DFT results

| Crystal | Symmetry | Method | Remark | Result |
|---|---|---|---|---|
| tetragonal PtAlNbO<sub>6</sub> | P-42<sub>1</sub>m | r2SCAN | - | volume of the unit cell (18 atoms) 189.2 Å³ |
| cubic Ba<sub>2</sub>Sr<sub>6</sub>PdPt | Fm-3m | r2SCAN | - | volume of the unit cell (Z = 4) 1842 Å³; volume per atom 46.05 Å³ |
| ilmenite-type ZnSiO<sub>3</sub> | - | rigid-ion Morse (force field) | - | volume of the unit cell (hexagonal axes) 272.1 Å³; number of atoms in the cell 30 |
| Ag2SrO2 | C2/c | PBEsol | doubtful | volume of the unit cell 331.5 Å³; number of formula units Z 4 |
| TlScF6 | R-3 | PBEsol | - | volume of the unit cell (hexagonal axes, Z = 3) 383.3 Å³ |
| CsTaF6 | Pa-3 | r2SCAN | - | volume of the unit cell (32 atoms) 613.8 Å³ |
| rhombohedral HgZnTe<sub>2</sub> | R3m | PET-OMat-S+D3(BJ) (machine-learned potential) | - | volume of the unit cell (hexagonal axes, 12 atoms) 378.8 Å³ |
| Laves phase CsBi<sub>2</sub> | - | PBEsol | - | volume of the unit cell (24 atoms) 895.5 Å³; volume per atom 37.31 Å³ |